Simulation summary

DFT-r2SCAN predicts that B1 In1 Nb2 (R-3m) has an avg. Bader charge (Nb) of 1.10 e, an avg. Bader charge (In) of -0.57 e and an avg. Bader charge (B) of -1.64 e.
DFT-r2SCAN gives Cu1 Ga4 (Cmmm) an avg. Bader charge (Cu) of -0.30 e and an avg. Bader charge (Ga) of 0.07 e.
DFT-r2SCAN gives Ba3 C4 Ni1 (C2/m) an avg. Bader charge (Ba) of 1.26 e, an avg. Bader charge (Ni) of -0.20 e and an avg. Bader charge (C) of -0.90 e.
r²SCAN+rVV10 gives La1 Rb1 Se4 Si1 (P2_1) an avg. Bader charge (Rb) of 0.83 e, an avg. Bader charge (La) of 1.87 e, an avg. Bader charge (Si) of 2.25 e and an avg. Bader charge (Se) of -1.24 e.
r²SCAN+U predicts that F5 Mn3 O1 (P1) has an avg. Bader charge (Mn) of 1.75 e, an avg. Bader charge (O) of -1.19 e and an avg. Bader charge (F) of -0.81 e.
r²SCAN+rVV10 gives As4 Cu1 Sn2 Zn1 (I-4) an avg. Bader charge (Cu) of 0.23 e, an avg. Bader charge (Zn) of 0.53 e, an avg. Bader charge (Sn) of 0.77 e and an avg. Bader charge (As) of -0.58 e.
r²SCAN+rVV10 gives Ga1 Ge1 Sr2 Te5 (Cmc2_1) an avg. Bader charge (Sr) of 1.47 e, an avg. Bader charge (Ga) of 0.67 e, an avg. Bader charge (Ge) of 0.47 e and an avg. Bader charge (Te) of -0.82 e.
DFT-r2SCAN predicts that HfV4B2 (Cmmm) has an avg. Bader charge (Hf) of 1.65 e, an avg. Bader charge (V) of 0.31 e and an avg. Bader charge (B) of -1.45 e.
DFT-r2SCAN gives B1 C1 Ce1 (P2_12_12_1) an avg. Bader charge (Ce) of 1.56 e, an avg. Bader charge (B) of 0.79 e and an avg. Bader charge (C) of -2.35 e.
DFT-r2SCAN predicts that Y3Pt4Sn4 (Immm) has an avg. Bader charge (Y) of 1.76 e, an avg. Bader charge (Pt) of -1.30 e and an avg. Bader charge (Sn) of -0.02 e.
DFT-r2SCAN gives Cr2 Ga1 W1 (P4/mmm) an avg. Bader charge (W) of -0.31 e, an avg. Bader charge (Cr) of 0.35 e and an avg. Bader charge (Ga) of -0.39 e.
r²SCAN+rVV10 gives C10H10Li2O8S2 (P2_1/c) an avg. Bader charge (Li) of 0.91 e, an avg. Bader charge (H) of 0.31 e, an avg. Bader charge (C) of -0.05 e, an avg. Bader charge (O) of -1.40 e and an avg. Bader charge (S) of 3.39 e.
DFT-r2SCAN gives Au4 Sn1 Sr2 Zn3 (P-4m2) an avg. Bader charge (Sr) of 1.46 e, an avg. Bader charge (Au) of -1.02 e, an avg. Bader charge (Zn) of 0.29 e and an avg. Bader charge (Sn) of 0.27 e.
DFT-r2SCAN predicts that Mg2RhIr (Cm) has an avg. Bader charge (Mg) of 1.58 e, an avg. Bader charge (Rh) of -1.37 e and an avg. Bader charge (Ir) of -1.79 e.
DFT-r2SCAN gives Ca1 Ge2 Ni1 Zn1 (I-4m2) an avg. Bader charge (Ca) of 1.39 e, an avg. Bader charge (Ni) of -0.27 e, an avg. Bader charge (Zn) of 0.16 e and an avg. Bader charge (Ge) of -0.64 e.
r²SCAN+rVV10 predicts that C15H11Br2MnN3 (C2/c) has an avg. Bader charge (Mn) of 1.38 e, an avg. Bader charge (C) of 0.20 e, an avg. Bader charge (N) of -1.36 e, an avg. Bader charge (H) of 0.10 e and an avg. Bader charge (Br) of -0.71 e.
DFT-r2SCAN predicts that Mg3RhIr2In3 (P-62m) has an avg. Bader charge (Mg) of 1.60 e, an avg. Bader charge (Rh) of -1.24 e, an avg. Bader charge (Ir) of -1.99 e and an avg. Bader charge (In) of 0.14 e.
DFT-r2SCAN gives Al2 N1 Zr3 (P4_132) an avg. Bader charge (Zr) of 1.16 e, an avg. Bader charge (Al) of -0.79 e and an avg. Bader charge (N) of -1.90 e.
r²SCAN+U predicts that F2 Mn1 O1 (P2_1/c) has an avg. Bader charge (Mn) of 1.76 e, an avg. Bader charge (O) of -0.16 e and an avg. Bader charge (F) of -0.80 e.
DFT-r2SCAN predicts that Al1 Co2 Nb2 (P4/mbm) has an avg. Bader charge (Nb) of 1.00 e, an avg. Bader charge (Co) of -1.33 e and an avg. Bader charge (Al) of 0.68 e.
DFT-r2SCAN gives La2Ni16Ga (R3m) an avg. Bader charge (La) of 1.48 e, an avg. Bader charge (Ni) of -0.21 e and an avg. Bader charge (Ga) of 0.40 e.
r²SCAN+rVV10 gives Bi1 Rb2 Se4 Y1 (P2/m) an avg. Bader charge (Rb) of 0.79 e, an avg. Bader charge (Y) of 1.98 e, an avg. Bader charge (Bi) of 1.20 e and an avg. Bader charge (Se) of -1.19 e.
DFT-r2SCAN gives O4 Pb1 Pt2 (P-1) an avg. Bader charge (Pb) of 1.46 e, an avg. Bader charge (Pt) of 1.18 e and an avg. Bader charge (O) of -0.96 e.
DFT-r2SCAN gives C2 Ge1 N1 Nb4 (P-6m2) an avg. Bader charge (Nb) of 1.58 e, an avg. Bader charge (Ge) of -0.87 e, an avg. Bader charge (C) of -1.90 e and an avg. Bader charge (N) of -1.66 e.